Simulation summary

wurtzite GaN (P6_3mc), complex of a F substitutional on N and a F interstitial (F_N–F_i) by r2SCAN meta-GGA (remark: F_i can rearrange into a lower defect) → binding energy (positive if they attract) (F_N(+2) + F_i(-1) → F_N–F_i(+1)) 2.77 eV
wurtzite AlN, complex of a Be substitutional on Al and an Al-site vacancy (Be_Al–v_Al) by HSE06 hybrid DFT (remark: Be_Al–v_Al(-4) may not be converged; Be_Al–v_Al can rearrange into a lower defect; v_Al can rearrange into a lower defect) → binding energy (positive if they attract) (Fermi level at the conduction band's bottom) -1.44 eV
4H-SiC, complex of a Be substitutional on Si and a vanadium substitutional on Si by HSE06 hybrid DFT → binding energy (positive if they attract) (Be_Si(-1) + V_Si(+1) → Be_Si–V_Si(0)) 0.73 eV, binding energy (positive if they attract) (Be_Si(-1) + V_Si(0) → Be_Si–V_Si(-1)) 1.24 eV, binding energy (positive if they attract) (Be_Si(-2) + V_Si(0) → Be_Si–V_Si(-2)) 0.37 eV
Ca1 F2 (Fm-3m), complex of an O substitutional on F and a F interstitial (O_F–F_i) by PBE0 (remark: O_F–F_i(-2) is lower with its parts further apart) → binding energy (positive if they attract) (O_F(-1) + F_i(-1) → O_F–F_i(-2)) -0.44 eV